| formula | space group | functional | result |
|---|---|---|---|
| orthorhombic Ag1 Pd3 | Pmm2 | DFT (r2SCAN) | E_above_hull 32 meV/atom; E$_{coh}$ 3.80 eV per atom; density of states at the Fermi energy 1.23 per eV per atom; bare electronic specific heat coefficient γ 11.64 mJ/(mol K²); mass per unit volume 11.44 g cm⁻³ |
| monoclinic As3 Bi1 La6 P2 | C2/m | r2SCAN+rVV10 | E_above_hull 34 meV/atom; E$_{coh}$ 5.39 eV per atom; density of states at the Fermi energy 0.05 per eV per atom; bare electronic specific heat coefficient γ 1.4 mJ/(mol K²); mass per unit volume 6.14 g cm⁻³; SOC-corrected formation energy -1.711 eV per atom |
| monoclinic Br4 Eu1 La1 | C2/c | r2SCAN+rVV10 | E_above_hull 0.0 meV/atom; E$_{coh}$ 4.30 eV per atom; density of states at the Fermi energy 0.13 per eV per atom; bare electronic specific heat coefficient γ 1.80 mJ/(mol K²); mass per unit volume 5.44 g cm⁻³ |
| tetragonal Cu1 Pd1 Ta1 Ti1 | P4mm | DFT (r2SCAN) | E_above_hull 64 meV/atom; E$_{coh}$ 5.44 eV per atom; density of states at the Fermi energy 0.54 per eV per atom; bare electronic specific heat coefficient γ 5.04 mJ/(mol K²); mass per unit volume 10.92 g cm⁻³; SOC-corrected formation energy -0.283 eV per atom |
| monoclinic Fe1 Ir2 Pt1 | P2/m | DFT (r2SCAN) | E_above_hull 51 meV/atom; E$_{coh}$ 6.28 eV per atom; density of states at the Fermi energy 0.73 per eV per atom; bare electronic specific heat coefficient γ 6.88 mJ/(mol K²); mass per unit volume 18.73 g cm⁻³; SOC-corrected formation energy -0.127 eV per atom |
| Gd5Pt2In4 | Pbam | DFT (r2SCAN) | E_above_hull 0.0 meV/atom; E$_{coh}$ 4.63 eV per atom; density of states at the Fermi energy 0.51 per eV per atom; bare electronic specific heat coefficient γ 13.3 mJ/(mol K²); mass per unit volume 9.93 g cm⁻³; SOC-corrected formation energy -0.890 eV per atom |
| triclinic Ni1 Pd1 Se2 | P$\bar{1}$ | DFT (r2SCAN) | E_above_hull 105 meV/atom; E$_{coh}$ 3.72 eV per atom; density of states at the Fermi energy 0.07 per eV per atom; bare electronic specific heat coefficient γ 0.64 mJ/(mol K²); mass per unit volume 6.46 g cm⁻³ |
| IrCu | P4/nmm | DFT (r2SCAN) | E_above_hull 56 meV/atom; E$_{coh}$ 5.45 eV per atom; density of states at the Fermi energy 0.65 per eV per atom; bare electronic specific heat coefficient γ 3.08 mJ/(mol K²); mass per unit volume 16.38 g cm⁻³; SOC-corrected formation energy 0.052 eV per atom |